Computed values

Within DFT-r2SCAN, Li2HfS3 in C2/m is found to have an electron mass (along b) of 0.42 m_e, an electron mass (at 5° from [101]) of 0.47 m_e and an electron mass (at 5° from [10−1]) of 1.5 m_e.

Al2CO in Pna21 was studied in DFT-r2SCAN, where its electron mass (along c) equals 0.28 m_e, its electron mass (along b) equals 0.29 m_e and its electron mass (along a) equals 0.33 m_e.

Within r2SCAN+rVV10, C24H30N6O6S2 in P-1 is found to have an electron mass (at 14° from [1−10]) of 17 m_e.

Within r2SCAN+rVV10, CsMnZr6I14 in Cmce is found to have an electron mass (along a) of 3.6 m_e, an electron mass (along b) of 3.9 m_e and an electron mass (along c) of 5.0 m_e.

Within DFT-r2SCAN, Ag2SiAs2 in I-42d is found to have an electron mass (in the ab plane) of 0.18 m_e and an electron mass (along c) of 0.61 m_e.

Within DFT-r2SCAN, KY(SO4)2 in R-3 is found to have an electron mass (in the ab plane) of 4.6 m_e.

Li8Ti4O11 in P1 was studied in r2SCAN+U, where its electron mass (at 7° from c) equals 3.9 m_e, its electron mass (at 14° from the normal to the bc plane) equals 4.8 m_e and its electron mass (at 18° from b) equals 7.5 m_e.

Rb5TaTl2As4 in Pnma was studied in r2SCAN+rVV10, where its electron mass (along b) equals 1.4 m_e, its electron mass (along c) equals 4.6 m_e and its electron mass (along a) equals 6.6 m_e.

Within DFT-r2SCAN, YAgSnS3 in Pnma is found to have an electron mass (along b) of 0.29 m_e, an electron mass (along a) of 0.58 m_e and an electron mass (along c) of 4.8 m_e.

Within r2SCAN+rVV10, C10H2F4O2S in P-1 is found to have an electron mass (at 7° from [1−1−1]) of 0.76 m_e, an electron mass (at 27° from the normal to the bc plane) of 0.95 m_e and an electron mass (at 9° from [1−11]) of 4.1 m_e.

CsTlNbBr6 in C2/c was studied in r2SCAN+rVV10, where its electron mass (at 6° from the normal to the bc plane) equals 3.7 m_e, its electron mass (at 6° from c) equals 9.7 m_e and its electron mass (along b) equals 11 m_e.

YCr4Cm3O12 in Pm was studied in r2SCAN+U, where its electron mass (along b) equals 1.1 m_e, its electron mass (along [101]) equals 1.2 m_e and its electron mass (along [10−1]) equals 1.6 m_e.

Within r2SCAN+rVV10, Rb3U2PuTe6 in C2/m is found to have an electron mass (along b) of 0.69 m_e.

Within r2SCAN+rVV10, empressite (AgTe) is found to have an electron mass (along b) of 0.12 m_e, an electron mass (along a) of 0.31 m_e and an electron mass (along c) of 0.74 m_e.

Within r2SCAN+rVV10, Cd5TeS4 in I-4m2 is found to have an electron mass (in the ab plane) of 0.14 m_e and an electron mass (along c) of 0.14 m_e.

BaIn2Se4 in Cccm was studied in r2SCAN+rVV10, where its electron mass (along a) equals 0.20 m_e, its electron mass (along c) equals 0.49 m_e and its electron mass (along b) equals 0.74 m_e.